DFT results

- rock-salt strontium sulfide (Fm-3m): PBE+D3(BJ) volume of the conventional unit cell (8 atoms) 215.8 Å³
- LiSbS2 (Fdd2): r2SCAN volume of the conventional unit cell (Z = 8) 673.0 Å³
- LaFeNiSi2 (I-4m2): PBEsol volume of the conventional unit cell 157.5 Å³, number of formula units Z 2
- Tl2SiTe2Se (P21/c): r²SCAN+rVV10 volume of the conventional unit cell 746.9 Å³, number of atoms in the cell 24, volume per atom 31.12 Å³
- LaPd3Ga2 (P6/mmm): r2SCAN volume of the conventional unit cell (6 atoms) 109.7 Å³, volume per atom 18.29 Å³
- Ti8C5 (R-3m): PBEsol volume of the conventional unit cell (hexagonal axes) 471.0 Å³, number of atoms in the cell 39
- HgRb2I2Cl2 (P21/m): r²SCAN+rVV10 volume of the conventional unit cell (Z = 2) 508.9 Å³
- AuNi2Ta (Fmmm): BEEF-vdW volume of the conventional unit cell 228.5 Å³, number of atoms in the cell 16, volume per atom 14.28 Å³
- PbW5 (Cmmm): HSE06 volume of the conventional unit cell 200.9 Å³, number of formula units Z 2, volume per atom 16.74 Å³
- Cu3RhPt2 (P4/mmm): r²SCAN+D3(BJ) volume of the conventional unit cell (6 atoms) 78.29 Å³
- Rb2PdHg2Cl8 (C2/m): PBEsol volume of the conventional unit cell 717.3 Å³, number of formula units Z 2, volume per atom 27.59 Å³
- Fe5Mn3 (I4/mmm): MEAM (force field) volume of the conventional unit cell (Z = 2) 190.5 Å³
- PmRbSe2 (R-3m): r²SCAN+rVV10 volume of the conventional unit cell (hexagonal axes, Z = 3) 380.8 Å³
- Al2CuPS2 (I-4m2): PET-MAD-S 1.6+D3(BJ) (machine-learned potential) volume of the conventional unit cell (Z = 2) 225.3 Å³
- NiTiSi2 (P4/mmm): PBEsol volume of the conventional unit cell 49.74 Å³, number of formula units Z 1, volume per atom 12.43 Å³
- HgCdS2 (P4/mmm): PBE volume of the conventional unit cell (4 atoms) 85.45 Å³